According to LDA, Ba2AuSb (P4/mmm) has a formation energy of -0.85 eV per atom. At the r2SCAN level, ZrMo3O8 (P3m1) shows a formation energy of -2.48 eV per atom.